{"compound": "GaCrF6", "space_group": "R-3", "method": "r²SCAN+U", "vib. entropy (50 K) [J/(mol K)]": 7.2, "vib. entropy (100 K) [J/(mol K)]": 35.2, "vib. entropy (200 K) [J/(mol K)]": 102.4, "vib. entropy (298 K) [J/(mol K)]": 160.8, "vib. entropy (600 K) [J/(mol K)]": 283.2, "vib. entropy (1000 K) [J/(mol K)]": 381.6}
{"compound": "DyCoIn5", "space_group": "P4/mmm, #123", "method": "r²SCAN", "vib. entropy (50 K) [J/(mol K)]": 42.0, "vib. entropy (100 K) [J/(mol K)]": 118.3, "vib. entropy (200 K) [J/(mol K)]": 224.0, "vib. entropy (298 K) [J/(mol K)]": 290.5, "vib. entropy (600 K) [J/(mol K)]": 410.2, "vib. entropy (1000 K) [J/(mol K)]": 499.1}
{"compound": "crystalline Fe3Ga4", "method": "r²SCAN", "volume change relative to the constituent elements [%]": -14.2, "ΔH_f [kJ/mol]": -73.5, "energy relative to competing phases [kJ/mol]": 1.54, "E [GPa]": 157, "bulk modulus B [GPa]": 118, "modulus of rigidity [GPa]": 62}
{"compound": "Ba2CuPtO6", "space_group": "P-3m1, #164", "method": "r²SCAN+U", "ΔE_hull [meV/atom]": 63, "density of states at the Fermi energy [per eV per atom]": 0.44, "unrenormalised electronic heat capacity coefficient [mJ/(mol K²)]": 10.5, "crystallographic density D_x [g/cm3]": 7.27, "formation energy with SOC [eV per atom]": -1.695}